Computed values

crystal; space group; system; method; remark; result
TlVOBr3Cl; P1; -; DFT (LDA); doubtful: the gap is so narrow that the bands may be crossed or inverted; calculated minimum direct band gap 0.235 eV
Na2ZnGeS4; I-4; -; r2SCAN shifted to the HSE06 gap; -; "long-wavelength refractive index 2.11; ε∞ 4.46; refractive index at a wavelength of 589 nm 2.20; Δn(λ → ∞) 0.057; birefringence at 589 nm 0.056; Abbe number Vd 18"
molybdenum silicide MoSi2; Pnma; (001) facet, Mo-terminated, with Si beneath; DFT (r2SCAN); -; direction-averaged surface stress (tensile positive) 0.6 N/m
half-Heusler LiAlGe; -; V_Al defect; r2SCAN with HSE06 band edges; further charges may be stable; "(-2/-1) double acceptor level above the valence band 0.21 eV; (-2/-1) double acceptor level below the conduction band 0.21 eV"
nickel palladium silicide Ni7PdSi8; P-1; 600 K; DFT (r2SCAN); -; "frequency below which phonons contribute 50% of κL in 100 nm grains 73 cm^-1; frequency below which phonons contribute 90% of κL in 100 nm grains 135 cm^-1"
barium neodymium copper oxide Ba2NdCu3O6; P4/mmm; -; r2SCAN+U; 4f levels left out; calculated band gap 0.75 eV
Y2NiGaGe5; Amm2; -; DFT (r2SCAN); -; enthalpy of formation -0.55 eV/atom
hafnium zirconium oxide HfZrO4; P-4m2; electrons; r2SCAN + spin-orbit coupling; -; "S (900 K, doping 1e+18 cm⁻³) -742 uV/K; S (900 K, doping 1e+19 cm⁻³) -544 uV/K; S (900 K, doping 1e+20 cm⁻³) -352 uV/K; S (900 K, doping 1e+21 cm⁻³) -190 uV/K"
C12H26Cl4N2O2Pt; P-1; -; r2SCAN+rVV10; -; "energy above the hull (EAH) 141 meV/atom; atomisation energy per atom 4.16 eV/atom; crystal density 1.97 g/cm³; formation energy per atom including spin-orbit coupling -0.329 eV/atom"
Zr-Ti-Zn compound Zr2Ti2Zn; Cmmm; fixed Zr2Ti2Ag cell; SOGGA; -; calculated band gap 0.00 eV
KRbAl2Se4; Pm; on the lattice of KRbAl2S4; DFT (r2SCAN); -; "frequency of the lowest Γ-point optical mode (negative values denote imaginary frequencies) 36.22 cm^-1; direction-averaged optical dielectric constant 3.676; orientationally averaged refractive index in the long-wavelength limit 1.917"
Cs2MgTiS4; Fddd; -; r2SCAN+rVV10; -; "energy above the hull (EAH) 53 meV/atom; atomisation energy per atom 4.19 eV/atom; crystal density 3.07 g/cm³"
Ca-Au compound CaAu; Cmcm; -; DFT (r2SCAN); -; "elastic constant C44 26.5 GPa; elastic constant C55 26.9 GPa; elastic constant C66 18.8 GPa"
SiB6; R-3m; (10-11) facet, Si-terminated, with B beneath; DFT (r2SCAN); -; outward displacement of the outermost Si atoms relative to the slab centre -0.29 Å
Tl(0001) on C(110) (diamond structure); -; -; r2SCAN+rVV10 with HSE06 band edges; -; electron Schottky barrier 3.95 eV
YScNb2Ge2; P4mm; -; DFT (r2SCAN); -; "average net Bader charge per Y atom 1.56 e; average net Bader charge per Sc atom 1.45 e; average net Bader charge per Nb atom 0.40 e; average net Bader charge per Ge atom -1.90 e"